We ran DFT-r2SCAN on LaRh3Be2 (P6/mmm) and found that its volume per atom is 14.7 A^3/atom.

When YBeB4 (Pbam) is calculated with DFT-r2SCAN, the volume per atom is 9.4 A^3/atom.

When calcium magnesium silicide (CaMgSi) (Pnma) is calculated with r2SCAN with independent particles and r2SCAN's gap, where absorption reaches 1 per μm (remark: by direct transitions alone, 0.84 eV above the indirect gap), the absorption onset (α = 1 μm⁻¹) is 0.99 eV.

When Ni11P5 (P1) is calculated with DFT-r2SCAN, the enthalpy of formation is -0.48 eV/atom.

When NaPbI3 (R3c) is calculated with a fit to the RPA's screening (on r2SCAN's bands), the screening parameter μ is 1.08 Å⁻¹.

When indium nitride (InN) (at 3 GPa) is calculated with DFT-PBEsol, the a is 3.515 Å, the c is 5.674 Å, the ρ is 7.049 g cm⁻³, the mean nearest-neighbor separation is 2.142 Å, the shortest N nearest-neighbour distance is 2.142 Å and the first-shell N bond distance (max.) is 2.151 Å. Experimentally, InN (P63mc) at ambient pressure has a = 3.533, c = 5.693 Å (300 K) and a density of 6.81 g/cm³ (298 K).

When Ca2Zn2HfN4 (R-3m) is calculated with DFT-r2SCAN, the ρ is 6.54 g cm⁻³, the decomposition energy ΔE_d (compound minus competing phases) is 16 meV/atom and the energy of cohesion is 4.72 eV/atom.

We ran r2SCAN+rVV10 on KNa4Sb4 (Immm) and found that its smallest principal plasma frequency ħω_p is 2.35 eV, its solar absorptivity of a planar surface is 44 %, its localized surface plasmon resonance quality factor −ε_1/ε_2 at 555 nm is 0.87, its 555 nm reflectivity is 45 % and its ΔR between polarizations at 555 nm is 79 points.

We ran r2SCAN+rVV10 on Na3PaSe4 (P2/c) and found that its magnetic moment is 0.00 μB/atom.

We ran LDA (VWN) on copper (Cu) and found that its mean density of states in a window of roughly ±0.2 eV centred on E_F is 0.295 states/eV per atom, its average Fermi velocity is 11.00 10⁵ m/s, its Drude ħω_p (rms average over x, y and z) is 9.142 eV and its directionally averaged resistivity–mean free path product is 6.506 10⁻¹⁶ Ω m². Measurements on Cu (Fm-3m) find a plasma energy of 9.3 eV (bulk, Drude parameter).

When calcium zirconium borate (CaZr(BO3)2) (R-3) is calculated with r2SCAN+U, scaled to measurement, the Mn²⁺ emission energy (r2SCAN+U) is 2.25 eV.

When rutile ruthenium dioxide (+0.5% uniaxial strain along [110]) is calculated with DFT-PBE, the mean density of states in a window of roughly ±0.2 eV centred on E_F is 0.605 states/eV per atom, the strain energy E_s is 0.286 meV/atom and the σ (uniaxial, tension positive) is 2.047 GPa.

We ran SevenNet-0 (machine-learned potential) on K2La2SiC3O12 (Pm) (remark: doubtful: the cell and its end members may not have kept one structure) and found that its formation energy referenced to the Pmn21 phases of KLaC2O6 and KLaSi2O6 is 36.47 meV/atom.

When ScTi2Nb3In2 (P4/mmm) is calculated with r2SCAN+rVV10, the calculated band gap E_g is 0.00 eV.

When Cs2Li2CrSe4 (Ibam) is calculated with r2SCAN+rVV10, the maximum local magnetic moment is 2.05 μ_B, the magnetisation μ_0M is 0.09 T and the lowest energy among non-FM spin configurations, referenced to FM is 2 meV per magnetic atom.

When LaCo5Si3 (Cmcm) is calculated with DFT-r2SCAN, the ρ is 6.86 g cm⁻³.

We ran DFT-r2SCAN on KBe(CO3)F (P3) and found that its magnetic moment is 0.00 μB/atom.

We ran DFT-r2SCAN on Sr2YSbO6 (P21/c) and found that its enthalpy of formation is -2.94 eV/atom.

We ran r2SCAN+rVV10 on ScICl (C2/m) and found that its calculated band gap E_g is 0.43 eV.

When CrGeO4 (I41/a) is calculated with DFT-HSE06, the volume per atom is 9.3 A^3/atom.

We ran vdW-DF-C09 on rutile-type rhodium dioxide and found that its mean density of states in a window of roughly ±0.2 eV centred on E_F is 0.615 states/eV per atom.

When indium arsenate (InAsO4) (Cmcm) is calculated with PBE, averaged at 300 K, the mean hole effective mass m_h* is 2.05 m_0.

When Sr3B2N4 (Pm-3m) is calculated with DFT-r2SCAN, the calculated band gap E_g is 2.42 eV.

When PbFCl-type CaFCl is calculated with GW (G0W0@PBE), the calculated band gap E_g is 9.04 eV.

We ran DFT-r2SCAN on AuNi2Si (Fm-3m) and found that its volume per atom is 12.5 A^3/atom.

When cadmium iodate (Cd(IO3)2) (P21) is calculated with DFT-PBEsol, the ε_inf is 4.37, the lowest zone-center optical phonon frequency is 55 cm⁻¹, the highest zone-centre phonon wavenumber with the longitudinal-optical (LO) correction is 783 cm⁻¹ and the average frequency ω_avg of the polar lattice vibrations is 150 cm⁻¹.

We ran PBEsol+U+V on LiNi2O4 (R-3m) (element: Ni) and found that its average linear-response Hubbard U is 9.53 eV, its mean extended Hubbard parameter V for metal–ligand pairs (linear response) is 1.27 eV and its d-orbital contribution to the valence band maximum from PBEsol+U+V is 15 %.

When WNbCSi (Pmm2) is calculated with DFT-r2SCAN, the volume per atom is 13.6 A^3/atom.

When Si2N2O (Cmc21) is calculated with DFT-PBEsol, the frequency of the lowest Γ-point optical mode (negative values denote imaginary frequencies) is 175.5 cm⁻¹, the κ_l,avg (300 K) is 77.15 W/m·K and the average lattice thermal conductivity of the isotopically pure crystal at 300 K is 78.33 W/m·K.

When LiRaF3 (Pm-3m) is calculated with HSE06, on the structure from r2SCAN, the high-frequency dielectric constant (HSE06) is 2.49.

We ran r2SCAN+rVV10 on Rb2HgTeO4 (P4/mmm) and found that its enthalpy of formation is -1.30 eV/atom.

We ran DFT-PBEsol on NiAg3 (P-6m2) (remark: doubtful) and found that its magnetic moment is 0.02 μB/atom.